r2SCAN+rVV10 run on rhombohedral Ba-Pb-Bi compound BaPb2Bi2 (space group R-3m) finished: formation energy per atom = -0.49 eV atom⁻¹
r²SCAN run on Sc2CuAs2 (space group P63/mmc) finished: formation energy per atom = -1.16 eV atom⁻¹
r2SCAN+rVV10 run on cubic thorium monosilicide (ThSi) (space group Fm-3m) finished: formation energy per atom = -0.69 eV atom⁻¹; vs measured: ThSi (Pnma): formation enthalpy -126 kJ/mol, or -0.653 eV/atom (298 K)
vdW-DF-cx run on chalcopyrite AgFeSe2 finished: formation energy per atom = -0.08 eV atom⁻¹
LDA run on tetragonal Nb-Cu compound Nb2Cu (space group I4/mcm) (remark: doubtful: it includes the strain energy of another functional's geometry) finished: formation energy per atom = 0.12 eV atom⁻¹
r²SCAN run on hexagonal cesium fluoride (CsF5) (space group P63/mmc) finished: formation energy per atom = -1.01 eV atom⁻¹
GGA-PBEsol run on cubic osmium germanide (OsGe) (space group P213) finished: formation energy per atom = 0.07 eV atom⁻¹
r2SCAN+rVV10 run on monoclinic lithium guanidinate (CH4LiN3) (space group P21/c) finished: formation energy per atom = -0.43 eV atom⁻¹